At the r2SCAN+rVV10 level, hexagonal Ni3Fe (P6_3/mmc) shows a volume of the conventional unit cell of 85.78 Å³, a number of atoms in the cell of 8 and a volume per atom of 10.72 Å³.

According to r2SCAN meta-GGA, Pt2CuZn6 (C2/m) has a volume of the conventional unit cell of 247.0 Å³, a number of formula units Z of 2 and a volume per atom of 13.72 Å³.

According to r2SCAN meta-GGA, tetragonal Ta2NbAl2 (P4/mbm) has a volume of the conventional unit cell (Z = 2) of 169.0 Å³.

At the DFT-LDA level, orthorhombic WPt (Pmma) shows a volume of the conventional unit cell of 58.98 Å³ and a number of formula units Z of 2.

According to DFT-LDA, cubic perovskite YAlO3 has a volume of the conventional unit cell (5 atoms) of 48.48 Å³ and a volume per atom of 9.696 Å³.

According to PET-OMat-S (machine-learned potential), triclinic CuHg2GaTe3S (P1) has a volume of the conventional unit cell of 237.2 Å³ and a number of formula units Z of 1.

At the r2SCAN meta-GGA level, Ba2UCrO6 (Fm-3m) shows a volume of the conventional unit cell of 574.5 Å³ and a number of formula units Z of 4.

According to r2SCAN meta-GGA, tetragonal HfSnO4 (P-4m2) has a volume of the conventional unit cell (6 atoms) of 67.46 Å³.

At the GGA-PBEsol level, Zn2Ga3ScO8 (R-3m) shows a volume of the conventional unit cell (hexagonal axes) of 449.9 Å³, a number of atoms in the cell of 42 and a volume per atom of 10.71 Å³.

At the PBE+D3 level, monoclinic Na6Si3OS8 (P2_1/c) shows a volume of the conventional unit cell (Z = 4) of 1515 Å³.

According to GGA-PBEsol, TaNbC2 (P-3m1) has a volume of the conventional unit cell of 87.55 Å³, a number of formula units Z of 2 and a volume per atom of 10.94 Å³.

According to HSE06 hybrid DFT, monoclinic CoIrSb2P2 (Pc) has a volume of the conventional unit cell (12 atoms) of 206.0 Å³.

At the MACE-MPA-0+D3(BJ) (machine-learned potential) level, rhombohedral AuAgO8Br2 (R3m) shows a volume of the conventional unit cell (hexagonal axes, Z = 3) of 962.0 Å³.

At the HSE06+D3 level, rhombohedral CdHfBr6 (R3) shows a volume of the conventional unit cell (hexagonal axes, Z = 3) of 719.3 Å³.

At the GGA-PBE level, NaAlSiS4 (I-4) shows a volume of the conventional unit cell of 339.8 Å³ and a number of atoms in the cell of 14.

According to PET-OMAD-S (machine-learned potential), Sr2OCl2 (Cmmm) has a volume of the conventional unit cell (Z = 2) of 232.0 Å³.

According to HSE06 hybrid DFT, MgZnHg4Te6 (Cm) has a volume of the conventional unit cell of 814.2 Å³ and a number of formula units Z of 2.

According to r2SCAN meta-GGA, NaCu3MnSe4 (P-43m) has a volume of the conventional unit cell (Z = 1) of 198.5 Å³.

According to MACE-MPA-0 (machine-learned potential), rhombohedral ordered YTe0.5S0.5 (R3m) has a volume of the conventional unit cell (hexagonal axes) of 303.4 Å³ and a number of atoms in the cell of 12.

According to r2SCAN meta-GGA, cubic V7Ni (Im-3m) has a volume of the conventional unit cell (Z = 2) of 204.3 Å³.

At the LAK level, tetragonal Ba3BeN2S (P4/mmm) shows a volume of the conventional unit cell of 175.5 Å³ and a number of formula units Z of 1.

According to r2SCAN meta-GGA, tetragonal Ta3Mo3C (P4/mmm) has a volume of the conventional unit cell of 107.0 Å³ and a number of atoms in the cell of 7.

At the PET-OMat-S (machine-learned potential) level, trigonal Si2CGe (P3m1) shows a volume of the conventional unit cell of 122.8 Å³ and a number of atoms in the cell of 8.

At the r2SCAN meta-GGA level, Zr2O(PO4)2 (C2/m) shows a volume of the conventional unit cell (Z = 2) of 344.8 Å³.

According to r2SCAN meta-GGA, cubic BaPdSi (P2_13) has a volume of the conventional unit cell (12 atoms) of 301.2 Å³.

According to GGA-PBEsol, tetragonal ordered In0.5Ga0.5N (P-4m2) has a volume of the conventional unit cell of 53.12 Å³ and a number of atoms in the cell of 4.

At the SevenNet-0 (machine-learned potential) level, cubic SrCaCdGa (F-43m) shows a volume of the conventional unit cell of 467.0 Å³, a number of formula units Z of 4 and a volume per atom of 29.19 Å³.

According to r2SCAN meta-GGA, monoclinic Cu2SiS3 (Cc) has a volume of the conventional unit cell of 418.1 Å³, a number of atoms in the cell of 24 and a volume per atom of 17.42 Å³.

According to r2SCAN meta-GGA, orthorhombic Ga2AlAsP2 (C222_1) has a volume of the conventional unit cell (Z = 4) of 507.0 Å³.

At the PET-MAD-S 1.6 (machine-learned potential) level, monoclinic Ti2HfMoC4 (P2/m) shows a volume of the conventional unit cell (8 atoms) of 85.76 Å³ and a volume per atom of 10.72 Å³.

At the HSE06 hybrid DFT level, akimotoite (MgSiO3) shows a volume of the conventional unit cell (hexagonal axes) of 262.2 Å³ and a number of atoms in the cell of 30.

According to SevenNet-l3i5 (machine-learned potential), tetragonal Sr2ZrSnO6 (P4/mbm) has a volume of the conventional unit cell of 281.7 Å³, a number of formula units Z of 2 and a volume per atom of 14.09 Å³.